Calculated properties

compound & space group & case & method & result \\
\hline
Ce(H2PO2)3·H2O & P-1, No. 2 & - & r2SCAN+rVV10 & ΔE_hull 54 meV atom⁻¹; cohesion energy 4.33 eV/atom; theoretical density 2.74 g/cc \\
Fe9Ti2Sc & R-3m, No. 166 & - & DFT-r2SCAN & average Bader charge of Sc 1.59 e; average Bader charge of Ti 1.28 e; average Bader charge of Fe -0.46 e \\
Pt4ScMgSi2 & Amm2, No. 38 & neutral Si vacancy (9-fold site), relative to the pure elements, supercell of 24 atoms & DFT-PBEsol & formation energy 2.35 eV \\
(01-15)-oriented Sb2TeSe2 surface & R-3m, No. 166 & outermost layer Se, subsurface Sb2Te & r2SCAN+rVV10 & surface energy 0.30 J m⁻² \\
U2Np3ScP6 & C2/m & - & DFT-r2SCAN & volume 22.9 A^3/atom \\
IrMn5 & C2/m, No. 12 & - & DFT-r2SCAN & average Bader volume of Mn 12.7 Å³; average Bader volume of Ir 21.4 Å³ \\
ZnAu2AgSr & I-4m2, No. 119 & - & DFT-r2SCAN & first-neighbor distance r(Ag–Au) 2.72 Å; first-neighbor distance r(Au–Zn) 2.72 Å; first-neighbor distance r(Sr–Au) 3.30 Å \\
Sc3Se & Pnma, No. 62 & - & DFT-r2SCAN & volume 21.9 A^3/atom \\